LaAgNiZn in R3m was studied in DFT-PBEsol, where its elastic constant C13 equals 60.39 GPa, its elastic constant C33 equals 101.8 GPa, its elastic constant C44 equals 25.80 GPa, its Poisson's ratio (Hill average) equals 0.350, its longitudinal speed of sound in a polycrystal equals 3.873 km/s and its transverse speed of sound in a polycrystal equals 1.861 km/s. Within r2SCAN with HSE06 band edges, an oxygen atom occupying an arsenic lattice site in AgGa3As2Se2 in P-4m2 (under the most favorable growth conditions for the defect) is found to have a formation energy with Fermi level at valence band top (charge +1) of 1.81 eV, a formation energy with Fermi level at valence band top (charge 0) of 2.52 eV and a formation energy with Fermi level at valence band top (charge -1) of 3.50 eV. Electrons in KSbB2O6 in Cc was studied in HSE06 with spin–orbit coupling, where its Seebeck coefficient at 900 K (doping 1e+18 per cm³) equals -580 μV/K, its Seebeck coefficient at 900 K (doping 1e+19 per cm³) equals -382 μV/K, its Seebeck coefficient at 900 K (doping 1e+20 per cm³) equals -195 μV/K and its Seebeck coefficient at 900 K (doping 1e+21 per cm³) equals -63 μV/K. Within DFT (r2SCAN), Ca3Mg2Zn7 in R-3m is found to have a plasma frequency of 5.30 eV, a rms Fermi velocity of 7.09 ×10⁵ m/s, a resistivity times mean free path of 13.1 ×10⁻¹⁶ Ω m², a lowest plasma frequency of 5.14 eV, a highest plasma frequency of 5.38 eV and a resistivity times mean free path along best axis of 13.1 ×10⁻¹⁶ Ω m². Within DFT (r2SCAN), ordered In0.5Ga0.5P0.5Sb0.5 in P3m1 is found to have a density of states within about 0.2 eV of the Fermi level of 0.111 states/eV per atom. Holes in ordered GaAs0.75P0.25 in P-43m was studied in HSE06 with spin–orbit coupling, where its Seebeck coefficient at 300 K (doping 1e+18 per cm³) equals 439 μV/K, its Seebeck coefficient at 300 K (doping 1e+19 per cm³) equals 248 μV/K, its Seebeck coefficient at 300 K (doping 1e+20 per cm³) equals 101 μV/K and its Seebeck coefficient at 300 K (doping 1e+21 per cm³) equals 39 μV/K. Within DFT (r2SCAN), RbCd2F6 in P-31m is found to have an interband ε2 (3 eV) of 0.01 and an interband ε2 (5 eV) of 0.04. Co8Au in I4/mmm was studied in DFT (r2SCAN), where its electrons per atom (filled shells, Co 3d) equals 7.8, its band centre from the Fermi level (filled shells, Co 3d) equals -2.79 eV, its electrons per atom (filled shells, Au 5d) equals 9.6 and its band centre from the Fermi level (filled shells, Au 5d) equals -5.70 eV. Within DFT (r2SCAN), the TaAl3/GaN (10-10) contact is found to have an interface energy of 0.82 J/m². Ta6MoCr in I4/mmm was studied in DFT (r2SCAN), where its states at the Fermi level per eV per atom of its element (Ta 5d) equals 0.79, its states at the Fermi level per eV per atom of its element (Mo 4d) equals 0.56 and its states at the Fermi level per eV per atom of its element (Cr 3d) equals 1.31. Within r2SCAN+U, ZnCoPdO4 in Imma is found to have a rms displacement at 298 K (Zn, a) of 0.086 Å, a rms displacement at 298 K (Zn, b) of 0.072 Å, a rms displacement at 298 K (Zn, c) of 0.076 Å, a rms displacement at 298 K (Co, a) of 0.073 Å, a rms displacement at 298 K (Co, b) of 0.071 Å and a rms displacement at 298 K (Co, c) of 0.073 Å. amorphous Si62Ca29Zr9 oxide was studied in DFT (r2SCAN) (remark: a learned potential made the glass), where its static dielectric constant equals 7.45. C10H16N6S in P-1 was studied in r2SCAN+rVV10, where its mean electron mass equals 13.00 m_e. Sn2S3Te in P3m1 was studied in hybrid DFT (HSE06) (remark: doubtful: it includes the strain energy of another functional's geometry), where its energy of formation equals -0.26 eV/atom. Within r2SCAN+rVV10, Y6Ge2AsTe3 in C2/m is found to have a states at the Fermi level of 0.19 per eV per atom. CuSnF6 in P-1 ([010] axis strained uniaxially by -4.5%) was studied in CHGNet 0.3.0 (machine-learned potential) (remark: without LO-TO splitting), where its top optical phonon equals 511 cm-1. La4AgZn2Al in R-3m was studied in DFT (r2SCAN) (remark: metallic, and in good metals electrons carry most of the heat), where its bulk over shear modulus equals 2.07, its longitudinal sound speed equals 3.63 km/s, its transverse sound speed equals 1.97 km/s, its mean sound speed equals 2.20 km/s, its Debye temperature equals 218 K and its minimum lattice thermal conductivity equals 0.47 W/(m K). HfZn in P4/mmm was studied in DFT (r2SCAN), where its volume equals 17.6 Å³/atom. Within DFT (r2SCAN), CsRbPtF6 in P-31c is found to have an energy above hull of 58 meV/atom, a cohesive energy of 3.72 eV/atom, a density of 4.55 g/cm³ and a formation energy with spin-orbit coupling of -2.356 eV/atom. Within DFT (r2SCAN), the (100) surface of Sc2O3 in Pbcn is found to have a surface energy of 1.31 J/m2. Within vdW-DF3-opt2, PtIrTe3 in R-3m is found to have a volume of 23.8 Å³/atom. Within r2SCAN+rVV10, amorphous Hf52Zr31Si17 oxide (remark: a learned potential made the glass) is found to have an electronic dielectric constant of 4.09 and a static dielectric constant of 17.9. ScIrTe3 in R-3 was studied in r2SCAN+rVV10, where its energy of formation equals -0.74 eV/atom. Within DFT (r2SCAN), a carbon atom occupying a silicon site in amorphous ZrSiO4 (site average) (remark: the same calculation in HSE06 failed its lab check; a learned potential made the glass) is found to have a transition level above valence band (+1/0) of 0.21 eV, a transition level above valence band (0/-1) of 4.16 eV, a transition level above valence band (-1/-2) of 2.96 eV and a transition level above valence band (0/-2) of 3.56 eV.